DFT results

When N_O in NaZnPO4 (P2_1/c) (site 4e at 0.31 0.64 0.09) is calculated with HSE06, the transition level above valence band (+1/0) is 0.75 eV, the transition level below conduction band (+1/0) is 5.12 eV, the transition level above valence band (0/-1) is 2.93 eV and the transition level below conduction band (0/-1) is 2.93 eV.
We ran HSE06 on H_i in non-crystalline Mg14.29Al28.57O57.14 (mean over sites) (remark: this method missed its lab check; a learned potential made the glass; only 3 of 6 sites gave a value) and found that its vertical level above valence band (charge 0 to +1) is 2.26 eV and its vertical level below conduction band (charge 0 to +1) is 2.95 eV.
We ran r2SCAN on Ti3Pt4Sb4 (I-42m) (at 600 K) and found that its lattice thermal conductivity within one 100 nm grain (a) is 3.6 W/(m K), its lattice thermal conductivity within one 100 nm grain (b) is 3.6 W/(m K) and its lattice thermal conductivity within one 100 nm grain (c) is 3.2 W/(m K).
When Sr2PdIrO6 (C2/m) is calculated with r2SCAN, the rms displacement along one axis at 298 K (Sr) is 0.090 Å, the rms displacement along one axis at 298 K (Pd) is 0.067 Å, the rms displacement along one axis at 298 K (Ir) is 0.064 Å and the rms displacement along one axis at 298 K (O) is 0.092 Å.
When C2/m Ni3Sn4(100) on P63mc BeO(10-10) is calculated with r²SCAN+rVV10, the shortest distance across is 1.93 Å and the interface dipole is 0.718 eV.
We ran HSE06 on ZnAl2SiN4 (Pmn2_1) and found that its formation energy is -1.20 eV/atom.
When Ta6W4CuRh (I4/mmm) is calculated with HSE06, the density of states within about 0.4 eV of the Fermi level is 0.556 states/eV per atom, the highest zone-centre vibration of the computed cell is 213.9 cm⁻¹ and the energy of mixing from Ta3W2Cu and Ta3W2Rh in the P4/mmm structure is -5.713 meV/atom.
We ran LDA on Ti2Ag3 (I4/mmm) (at 10 GPa) and found that its density of states within about 0.2 eV of the Fermi level is 1.220 states/eV per atom and its largest spin moment on one atom is 0.000 μB.